1. BaPdPuSe3 in Cmcm, orthorhombic: r2SCAN+rVV10 ΔE_hull 0.0 meV atom⁻¹, crystal binding energy relative to isolated atoms 4.77 eV per atom, total DOS at the Fermi energy 0.35 per eV per atom, band value of the electronic specific heat coefficient 4.98 mJ/(mol K²), crystallographic density Dx 7.77 g cm⁻³, ΔHf (incl. SOC) -1.688 eV per atom
2. Ag3CrF7 in Cmmm, orthorhombic: r2SCAN+U ΔE_hull 0.0 meV atom⁻¹, total DOS at the Fermi energy 0.41 per eV per atom, band value of the electronic specific heat coefficient 10.6 mJ/(mol K²), crystallographic density Dx 5.50 g cm⁻³
3. Y2AuN in Cmcm, orthorhombic: DFT-r2SCAN ΔE_hull 139 meV atom⁻¹, crystal binding energy relative to isolated atoms 5.43 eV per atom, total DOS at the Fermi energy 0.56 per eV per atom, band value of the electronic specific heat coefficient 5.28 mJ/(mol K²), crystallographic density Dx 8.50 g cm⁻³, ΔHf (incl. SOC) -1.334 eV per atom
4. Zr5Pb3As in P63/mcm, hexagonal: DFT-r2SCAN ΔE_hull 0.0 meV atom⁻¹, crystal binding energy relative to isolated atoms 5.08 eV per atom, total DOS at the Fermi energy 0.44 per eV per atom, band value of the electronic specific heat coefficient 9.27 mJ/(mol K²), crystallographic density Dx 9.56 g cm⁻³, ΔHf (incl. SOC) -0.668 eV per atom
5. L12 ZrIr3 in Pm-3m, cubic: DFT-r2SCAN ΔE_hull 0.0 meV atom⁻¹, crystal binding energy relative to isolated atoms 7.57 eV per atom, total DOS at the Fermi energy 0.63 per eV per atom, band value of the electronic specific heat coefficient 5.92 mJ/(mol K²), crystallographic density Dx 17.92 g cm⁻³, ΔHf (incl. SOC) -0.793 eV per atom
6. Mn4Cu2Ga2N in P4/mmm: DFT-r2SCAN ΔE_hull 38 meV atom⁻¹, crystal binding energy relative to isolated atoms 3.73 eV per atom, total DOS at the Fermi energy 0.37 per eV per atom, band value of the electronic specific heat coefficient 7.74 mJ/(mol K²), crystallographic density Dx 7.22 g cm⁻³
7. Ti10PtSb5 in I422, tetragonal: DFT-r2SCAN ΔE_hull 0.0 meV atom⁻¹, crystal binding energy relative to isolated atoms 4.71 eV per atom, total DOS at the Fermi energy 0.62 per eV per atom, band value of the electronic specific heat coefficient 23.4 mJ/(mol K²), crystallographic density Dx 7.33 g cm⁻³, ΔHf (incl. SOC) -0.635 eV per atom
8. PdAu14As in Amm2, orthorhombic: DFT-r2SCAN ΔE_hull 74 meV atom⁻¹, crystal binding energy relative to isolated atoms 3.40 eV per atom, total DOS at the Fermi energy 0.35 per eV per atom, band value of the electronic specific heat coefficient 13.1 mJ/(mol K²), crystallographic density Dx 17.48 g cm⁻³, ΔHf (incl. SOC) 0.030 eV per atom